Ca2CdH6 in Fm-3m was studied in TM, where its cell volume V (Z = 4) equals 393.6 Å³. Within r²SCAN, MoTa4Hf in Amm2 is found to have a unit cell volume of 218.0 Å³ and a number of formula units Z of 2. tribarium tungstate in Fm-3m was studied in PBEsol, where its unit-cell volume equals 681.9 Å³, its number of formula units Z equals 4 and its volume per atom equals 17.05 Å³. In4W6N9 in P-62m was studied in r2SCAN+rVV10, where its cell volume (Z = 1) equals 276.1 Å³. Within r2SCAN+D3(BJ)-ATM, Ca5Sr3N4Se in Cm is found to have a volume of the conventional unit cell (Z = 2) of 626.0 Å³. Within r²SCAN, LiAlSi2N4 in I-42m is found to have a unit cell volume (16 atoms) of 152.3 Å³. Within BEEF-vdW, NbTa3Si2 in Cmcm is found to have a unit cell volume (24 atoms) of 390.3 Å³. L12 TaRh3 in Pm-3m was studied in MACE-MPA-0 (a learned potential that was trained on PBE), at its own relaxed structure and not DFT's, where its cell volume equals 59.44 Å³ and its number of formula units Z equals 1. TiNb5SnTe in Fmmm was studied in r2SCAN+rVV10, where its cell volume V equals 1162 Å³ and its number of atoms in the cell equals 64. SnHf2SiO8 in I-4m2 was studied in MACE-MPA-0 (machine-learned potential), where its cell volume equals 294.6 Å³ and its number of formula units Z equals 2. Within PET-OMat-S (machine-learned potential), PtNiSi2 in P4mm is found to have a unit cell volume of 53.21 Å³ and a number of atoms in the cell of 4. Within HSE06+D3(BJ), thallium oxychloride in Pmmn is found to have a unit cell volume of 121.6 Å³, a number of atoms in the cell of 6 and a volume per atom of 20.27 Å³. Within r2SCAN+U, V4Ti2O9 in P-1 is found to have a cell volume V (30 atoms) of 309.0 Å³ and a volume per atom of 10.30 Å³. Within r²SCAN, In2CaN2 in R-3m is found to have a cell volume (hexagonal axes) of 244.5 Å³ and a number of formula units Z of 3. Within AM05, PbHgLa in P63mc is found to have a volume of the unit cell of 168.0 Å³ and a number of formula units Z of 2. CuMn2LiAs2 in Ibam was studied in r²SCAN, where its cell volume equals 410.6 Å³ and its number of atoms in the cell equals 24.